Compound & Space group & Method & Result \\
\hline
CGaMn2Ni & P4/mmm & r2SCAN meta-GGA & mean Mn Bader volume 10.7 Å3; mean Ni Bader volume 11.5 Å3; mean Ga Bader volume 16.1 Å3; mean C Bader volume 9.2 Å3 \\
ordered Cs0.4Rb0.6F & C2/m & r2SCAN meta-GGA & energy separation ΔE to the next valence band 0.00 eV \\